Computed values

compound; space group; case; theory; remark; result
ordered Hf3Te0.5Se1.5; No. 38; +1% (001) biaxial strain; rVV10; -; lowest zone-center optical phonon frequency (negative if imaginary) 63.46 cm^-1
CuIn4Ni; No. 123; -; PBEsol; -; lowest zone-center optical phonon frequency (negative if imaginary) 74.49 cm^-1
Ag4Pd4Pt; No. 139; -; PBEsol; -; lowest zone-center optical phonon frequency (negative if imaginary) 107.4 cm^-1
CdMgO3Zn; No. 160; -; HSEsol; -; lowest zone-center optical phonon frequency (negative if imaginary) 58.99 cm^-1
Al2BiSbSc2; No. 107; -; PBEsol; -; lowest zone-center optical phonon frequency (negative if imaginary) 64.95 cm^-1
Ga3HfTi2; No. 164; -; PET-OMat-S (machine-learned potential); -; lowest zone-center optical phonon frequency (negative if imaginary) 85.89 cm^-1
CMo2NTa2; No. 6; -; PBEsol; -; "lowest zone-center optical phonon frequency (negative if imaginary) 134.6 cm^-1; λ_ep 0.443; mean free path of electrons at 300 K 6.558 nm"
Ru3Ti4W; No. 123; -; PBEsol; -; "lowest zone-center optical phonon frequency (negative if imaginary) 77.61 cm^-1; phonon-limited in-plane resistivity ρ_ab at 300 K 9.681 micro-ohm cm; 300 K lattice-scattering resistivity along c 14.82 micro-ohm cm; λ_ep 0.321; mean free path of electrons at 300 K 11.70 nm"
O6TiV3; No. 146; -; r²SCAN; -; lowest zone-center optical phonon frequency (negative if imaginary) 204.2 cm^-1
C7H7N5O2S; No. 2; -; rVV10; -; lowest zone-center optical phonon frequency (negative if imaginary) 36.58 cm^-1
L12 PdCu3; Pm-3m; at 4.5 GPa; PET-MAD-S 1.6 (machine-learned potential); -; lowest zone-center optical phonon frequency (negative if imaginary) 144.3 cm^-1
wurtz-stannite Ag2S4SiZn; -; -2% (001) biaxial strain; r²SCAN; -; "lowest zone-center optical phonon frequency (negative if imaginary) 35.18 cm^-1; ⟨ε_∞⟩ 5.911; orientationally averaged refractive index in the long-wavelength limit 2.431"
BaCu2Li; No. 160; -; HSE06; -; lowest zone-center optical phonon frequency (negative if imaginary) 44.88 cm^-1
C54-Si2Ti; -; under uniaxial strain of +2.4% in the [100] direction, other dimensions fixed; r²SCAN; -; lowest zone-center optical phonon frequency (negative if imaginary) 182.6 cm^-1
delafossite AlCuO2; No. 166; -; PBEsol; -; lowest zone-center optical phonon frequency (negative if imaginary) 154.2 cm^-1
MoSi2-type Au2Al; I4/mmm; -0.8% uniaxial strain along [110]; r²SCAN; -; lowest zone-center optical phonon frequency (negative if imaginary) 83.25 cm^-1
As4In2MgSn; No. 121; pressure: 0.5 GPa; PBEsol; -; lowest zone-center optical phonon frequency (negative if imaginary) 51.58 cm^-1
HfNi; No. 129; -; PBEsol; -; lowest zone-center optical phonon frequency (negative if imaginary) 100.9 cm^-1
BaCuSn2; No. 166; -; r²SCAN; -; "lowest zone-center optical phonon frequency (negative if imaginary) 74.95 cm^-1; phonon-limited in-plane resistivity ρ_ab at 300 K 21.59 micro-ohm cm; 300 K lattice-scattering resistivity along c 37.17 micro-ohm cm; λ_ep 0.329; mean free path of electrons at 300 K 10.24 nm"
MnNi4Pt3; No. 123; -; PBEsol; not the ground state; lowest zone-center optical phonon frequency (negative if imaginary) 59.70 cm^-1
Hg4SSe2Te; Pmm2; -; Stillinger-Weber (force field); -; lowest zone-center optical phonon frequency (negative if imaginary) 40.37 cm^-1
Li2Na2O4Ti; No. 12; using the Na2Li2HfO4 cell parameters; PBEsol; -; "lowest zone-center optical phonon frequency (negative if imaginary) -233.9 cm^-1; ⟨ε_∞⟩ 3.711; orientationally averaged refractive index in the long-wavelength limit 1.927"
Ni2SiO4; Fd-3m; +3% biaxial strain in the (111) plane; HSE06; -; lowest zone-center optical phonon frequency (negative if imaginary) 151.9 cm^-1
CoZnSb; F-43m; -; PBEsol; -; "lowest zone-center optical phonon frequency (negative if imaginary) 157.6 cm^-1; λ_ep 0.407; mean free path of electrons at 300 K 6.738 nm"
rock-salt CTa; No. 225; uniaxial strain ∥ [111]: +3%; N12; -; lowest zone-center optical phonon frequency (negative if imaginary) 573.0 cm^-1
Br4CsIn2Tl; No. 10; -; r²SCAN; -; "lowest zone-center optical phonon frequency (negative if imaginary) -41.04 cm^-1; ⟨ε_∞⟩ 4.134; orientationally averaged refractive index in the long-wavelength limit 2.033"
Ga2MoTa2V; No. 115; -; PBEsol; -; lowest zone-center optical phonon frequency (negative if imaginary) 66.38 cm^-1
ordered Ga0.2In0.8As0.2Sb0.8; No. 160; -; PET-OMAD-S (machine-learned potential); -; lowest zone-center optical phonon frequency (negative if imaginary) 26.80 cm^-1
GaAl3SbAs3; R3m; -3.6% uniaxial strain along [1-100], other dimensions held; GFN1-xTB (tight binding); -; lowest zone-center optical phonon frequency (negative if imaginary) 11.91 cm^-1
ordered Mo0.25W0.75; No. 71; -; PET-OMat-S (machine-learned potential); -; lowest zone-center optical phonon frequency (negative if imaginary) 124.2 cm^-1
CNTa2; No. 156; -; PBEsol; -; lowest zone-center optical phonon frequency (negative if imaginary) 82.32 cm^-1
ordered In0.5Ga0.5S0.75Se0.25; No. 156; pressure: 3 GPa; PET-MAD-S 1.6+D3(BJ) (machine-learned potential); -; lowest zone-center optical phonon frequency (negative if imaginary) 29.66 cm^-1